DFT results

an estimate of the branch point (r²SCAN) gives tetragonal In3 Se4 Tl1 (space group I422) a height of the branch point above the valence-band top of 0.20 eV.